r2SCAN predicts that MnAu3 (P63/mmc) has a net magnetization of 0.00 μ_B/atom. WC predicts that CsLiMnTe2 (I-4m2) (+1.6% biaxial strain in the (001) plane) (remark: not the ground state) has a net magnetization of 1.00 μ_B/atom. r2SCAN gives V6SnGe (Pm-3) a net magnetization of 0.11 μ_B/atom. r2SCAN predicts that CsFeGaF6 (11-20) (P312) (10.8 Å film) has a net magnetization of 0.44 μ_B/atom. r2SCAN predicts that Ca4Ce3PuN8 (R-3m) has a net magnetization of 0.25 μ_B/atom. r2SCAN predicts that KRbNaHoF6 (F-43m) has a net magnetization of 0.40 μ_B/atom. r²SCAN+U predicts that Bi2CoSnO6 (P21/c) has a net magnetization of 0.00 μ_B/atom. r2SCAN predicts that ZrNbFe2Ir2Ga2 (P-4m2) has a net magnetization of 0.13 μ_B/atom. r2SCAN predicts that K2YbMoO4(PO4) (Ibca) has a net magnetization of 0.08 μ_B/atom. r2SCAN gives Sc2GaO4 (C2/c) a net magnetization of 0.00 μ_B/atom. r2SCAN predicts that CoNi2Cu (110) (P4/mmm) (7.0 Å film) has a net magnetization of 0.83 μ_B/atom. r²SCANh gives Ba22PbHgW8O48 (P-1) a net magnetization of 0.00 μ_B/atom.